Computed values

Q: What does r2SCAN+U give for MnPO4·H2O (C2/c, #15)?
A: The specific heat cv at 298 K is 0.757 J/g·K.

Task: estimate the r²SCAN result for LaOsGeSi (P2_1/m, #11).
Answer: ε′(633 nm) 7.4 and imaginary relative permittivity (2nk) at 633 nm 14

Q: What does r²SCAN give for SrAg10Al2 (Fmmm, #69)?
A: The shear modulus μ is 25 GPa and the Young's modulus E is 69 GPa.

Q: What does r2SCAN+rVV10 give for a (010)-oriented K3NbS4 surface (Pnma, #62) (top layer K, then S, from the bulk band edges)?
A: The valence band maximum below the vacuum level is 4.49 eV.

Task: estimate the r²SCAN result for the O 1s core level of SiO2 (Cc, #9) (reference: IrO2, in space group 136).
Answer: binding energy with respect to the top of the valence band 529.71 eV, XPS chemical shift -0.29 eV, core-level shift in the initial-state approximation -3.89 eV and relaxation contribution to the binding energy shift 3.60 eV

Q: What does r²SCAN give for ZrTa5Nb6 (Immm, #71)?
A: The imaginary part of the dielectric constant due to interband transitions at 0.5 eV is 76, the imaginary part of the dielectric constant due to interband transitions at 0.75 eV is 23, the imaginary part of the dielectric constant due to interband transitions at 1 eV is 15, the imaginary part of the dielectric constant due to interband transitions at 1.25 eV is 14, the imaginary part of the dielectric constant due to interband transitions at 1.5 eV is 12 and the imaginary part of the dielectric constant due to interband transitions at 2 eV is 9.4.

Q: What does r²SCAN give for Fe2Al3Si (Fd-3m, #227)?
A: The V/N is 12.9 Å^3/atom.

Q: What does AM05 give for Ba2NiCu (Amm2, #38)?
A: The N(E) within ~0.2 eV of EF is 0.860 states/eV per atom and the average electron speed at the Fermi level is 2.995 10⁵ m/s.

Task: estimate the r²SCAN result for ZnAlON (Pmc2_1, #26).
Answer: highest infrared-active longitudinal optical mode frequency 904 cm^-1

Q: What does r2SCAN+SOC give for HgPdP2O7 (C2/c, #15) (remark: The undoped crystal's own electrons and holes change the coefficient by 10 μV/K or more up to 10¹⁸ per cm³ at 900 K, and the second set's often at heavier doping and lower temperature too. Those values hang on the gap, and on giving electrons and holes the same relaxation time. r2SCAN usually makes a gap too narrow. HSE06 gives these bands a gap of 3.38 eV; The holes are so heavy that they may hop rather than move in bands, which the calculation assumes)?
A: The largest principal value of the undoped σ/τ tensor at 900 K is 0.00083 ×10¹⁸ per Ω m s, the second-highest principal conductivity over scattering time at 900 K without doping is 0.00017 ×10¹⁸ per Ω m s and the undoped conductivity-to-relaxation-time ratio in the third most conductive principal direction at 900 K is 0.00014 ×10¹⁸ per Ω m s.

Task: estimate the HSE result for cubic Pb2ScTaO6.
Answer: average electron effective mass 0.28 m_e

Q: What does r²SCAN give for Al6P5As (P-4m2, #115) (-0.8% [001] uniaxial strain)?
A: The V/N is 20.8 Å^3/atom.

Task: estimate the r2SCAN+rVV10 result for the LuS(100)/FeSn(0001) interface.
Answer: work of separation per unit area 2.07 J/m^2, minimum distance across the interface d_min 2.62 Å and work function of LuS minus that of FeSn -2.41 eV

Q: What does HSE give for Dy3Au3Sb4 (I-43d) (remark: 4f levels left out)?
A: The calculated band gap is 0.95 eV.

Task: estimate the r2SCAN+rVV10 result for Cs2MnTiSe4 (Fddd, #70).
Answer: ⟨q_Bader⟩(Cs) 0.82 e, ⟨q_Bader⟩(Mn) 1.04 e, ⟨q_Bader⟩(Ti) 1.65 e and ⟨q_Bader⟩(Se) -1.08 e

Q: What does r²SCAN give for Mn2PdAl3 (P4/mmm)?
A: The net magnetic moment μ is 0.00 μ_B/atom.

Task: estimate the r²SCAN result for SrCuAsF7 (P63mc).
Answer: net magnetic moment μ 0.00 μ_B/atom

Q: What does r²SCAN give for AgCd2GaSe4 (I-4, #82) (remark: without LO-TO splitting)?
A: The ω_max(Γ) is 238 cm^-1.

Q: What does HSE give for holes in Pr(OH)3 (P63/m)?
A: The peak relaxation-time-normalized power factor at room temperature is 5.0 ×10¹⁰ W/(m K² s), the peak relaxation-time-normalized power factor at 600 K is 16 ×10¹⁰ W/(m K² s) and the peak relaxation-time-normalized power factor at 900 K is 26 ×10¹⁰ W/(m K² s).

Task: estimate the r²SCAN result for Li2O (Fm-3m) (at 600 K).
Answer: lattice contribution to the thermal conductivity 10 W/(m K), phonon thermal conductivity of the isotopically pure crystal 10 W/(m K), lattice thermal conductivity κL for 100 nm grains 9.2 W/(m K), lattice contribution to the thermal diffusivity 2.2 mm²/s, CV per unit volume 4.70 MJ/(m³ K) and heat-capacity-weighted anharmonic phonon linewidth as a percentage of frequency 5.2

Task: estimate the r²SCAN result for Sc4AuAlC2 (P-6m2, #187).
Answer: n(Sc 3d) per atom summed over filled states 1.7, n(Au 5d) per atom summed over filled states 9.7, EF-referenced center of mass of the occupied Au 5d partial DOS -4.98 eV, n(Al 3p) per atom summed over filled states 2.3, EF-referenced center of mass of the occupied Al 3p partial DOS -1.67 eV and n(C 2p) per atom summed over filled states 3.5

Q: What does r²SCAN give for LaP5 (P2_1/m, #11)?
A: The high-frequency dielectric constant is 12.0, the ionic dielectric constant ε_ion is 4.02, the RI is 3.47, the birefringence is 0.215, the normal-incidence reflectivity from ε∞ is 0.305 and the electronic polarizability αe is 24.7 Å³ per formula unit.

Task: estimate the r²SCAN result for orthorhombic OsB2.
Answer: average on-site harmonic force constant for osmium 370 N/m and average on-site harmonic force constant for boron 257 N/m

Q: What does r²SCAN give for La2Pd11Ga3Th4O10 (Cmcm, #63)?
A: The V/N is 15.7 Å^3/atom.

Q: What does r2SCAN+rVV10 shifted to the HSE06 gap give for Sr2MnSnSe5 (Cmc21)?
A: The long-wavelength index of refraction is 2.88, the high-frequency dielectric constant is 8.28, the n at 589 nm is 3.03, the long-wavelength birefringence is 0.091, the birefringence at 589 nm is 0.317 and the lowest photon energy with direct absorption coefficient α_dir ≥ 1 μm⁻¹ is 0.76 eV.

Task: estimate the r2SCAN+rVV10 result for Mg2Ga2Te5 (P-3m1, #164).
Answer: r2SCAN-BTE κl ∥ a at room temperature 3.85 W/(m K), κph(300 K) parallel to b from the Peierls–Boltzmann equation at the r²SCAN level 3.85 W/(m K), c-axis κ_lat at room temperature from first-principles Boltzmann transport (r²SCAN) 0.80 W/(m K), thermal-conductivity-weighted median phonon mean free path at room temperature from r2SCAN BTE calculations 19.7 nm, average LTC at room temperature excluding isotope scattering, from r2SCAN Boltzmann transport calculations 2.88 W/(m K) and 4-phonon to total scattering rate ratio for heat-carrying modes (phonon BTE, r2SCAN, 300 K) 14.2 %

Task: estimate the r²SCAN result for body-centered cubic Pt.
Answer: ρ 20.93 g/cm³, energy relative to competing phases 95 meV/atom, crystal binding energy relative to isolated atoms 5.59 eV per atom and DOS at the Fermi level 0.89 per eV per atom
Experiment gives Pt (Fm-3m) a density of 21.45 g/cm³ (pure). Experiment gives Pt (fcc, Fm-3m) a cohesive energy of 564 kJ/mol (0 K).

Task: estimate the r²SCAN result for Ce2ReAl3 (P63/mmc).
Answer: absolute value of the spin moment μS at the Ce site (SOC included) 0.62 Bohr magnetons

Q: What does GFN1-xTB (tight binding) give for Ga3VO7 (R3m, #160)?
A: The VRH shear modulus G is 24.63 GPa, the E_VRH is 68.56 GPa, the C11 is 167.3 GPa, the C12 is 81.11 GPa, the C13 is 70.77 GPa and the C33 is 172.4 GPa.

Task: estimate the r2SCAN+rVV10 result for Zr(0001) on Ca-ended CaZrO3(010) (orthorhombic perovskite structure) (remark: this method failed its lab check).
Answer: interface separation energy 1.77 J/m^2, adhesion energy Wad (capped at twice the metal's surface energy) 1.77 J/m^2 and contact angle (CA) 95 °

Task: estimate the r2SCAN+rVV10 with HSE06 band edges result for the AlGaN2(100) [wurtzite (11-20)]/K3P(0001) heterojunction, fit 2.
Answer: valence band offset (AlGaN2 relative to K3P) -1.90 eV and conduction band offset (AlGaN2 relative to K3P) 1.61 eV

Task: estimate the DD-RSH-CAM with spin-orbit coupling result for Zr3SnO8 (P-43m, #215).
Answer: offset of the lowest direct gap above the band gap calculated with DD-RSH-CAM 0.04 eV